Simulation summary

I<sub>8</sub>Mg<sub>3</sub>Ru (P2/m, No. 10), Li dopant on a Mg site / the study of a defect (r2SCAN+rVV10, against HSE06's band edges) / ΔE<sub>f</sub> of the defect at midgap under optimal growth conditions for its formation -0.78 eV
ZnAl<sub>2</sub>S<sub>4</sub> (zinc thioaluminate) (Fd-3m, No. 227), P dopant on a S site / the study of a defect (r2SCAN, against HSE06's band edges, with one trapped carrier's self-interaction removed) / ΔE<sub>f</sub> of the defect at midgap under optimal growth conditions for its formation 1.36 eV
GeO<sub>5</sub>Sc<sub>2</sub> (C2/c, No. 15), Sr dopant on a Sc site / the study of a defect (r2SCAN, against HSE06's band edges, with one trapped carrier's self-interaction removed) / ΔE<sub>f</sub> of the defect at midgap under optimal growth conditions for its formation 1.59 eV
AlGaMgO<sub>4</sub> (P4<sub>1</sub>22, No. 91), interstitial Mg / the study of a defect (r2SCAN, against HSE06's band edges, with one trapped carrier's self-interaction removed) / ΔE<sub>f</sub> of the defect at midgap under optimal growth conditions for its formation 2.52 eV / interstitial E<sub>f</sub> at E<sub>F</sub> = E<sub>g</sub>/2 (elemental chemical potential) 0.25 eV
ordered Ga<sub>0.75</sub>Al<sub>0.25</sub>P (I-42m, No. 121), Cr dopant on a Ga site / the study of a defect (r2SCAN, against HSE06's band edges) / ΔE<sub>f</sub> of the defect at midgap under optimal growth conditions for its formation 1.51 eV
Cd<sub>2</sub>MgTe<sub>3</sub> (Cc, No. 9), Zn interstitial / the study of a defect (r2SCAN+rVV10, against HSE06's band edges) / ΔE<sub>f</sub> of the defect at midgap under optimal growth conditions for its formation 1.37 eV / interstitial E<sub>f</sub> at E<sub>F</sub> = E<sub>g</sub>/2 (elemental chemical potential) 1.34 eV
Be<sub>4</sub>PoTe<sub>3</sub> (Pmn2<sub>1</sub>, No. 31), H interstitial / the study of a defect (r2SCAN, against HSE06's band edges) / ΔE<sub>f</sub> of the defect at midgap under optimal growth conditions for its formation 1.36 eV
CuHgBe2GaTe5 (C2221), interstitial H / the study of a defect (r2SCAN+rVV10, against HSE06's band edges) / ΔE<sub>f</sub> of the defect at midgap under optimal growth conditions for its formation 1.41 eV
Ca<sub>2</sub>MgO<sub>3</sub> (P-3m1, No. 164), Tl dopant on a Mg site / the study of a defect (r2SCAN, against HSE06's band edges) / ΔE<sub>f</sub> of the defect at midgap under optimal growth conditions for its formation 0.76 eV / defect formation energy at mid-gap on the lowest-energy site under the most favorable growth conditions 0.76 eV
ordered Cd<sub>0.5</sub>Zn<sub>0.5</sub>Te (Pna2<sub>1</sub>, No. 33), H interstitial / the study of a defect (r2SCAN+rVV10, against HSE06's band edges) / ΔE<sub>f</sub> of the defect at midgap under optimal growth conditions for its formation 2.14 eV